Computed values

1. monoclinic Mo2Sb3 (C2/m): GGA-PBEsol volume of the unit cell (20 atoms) 412.5 Å³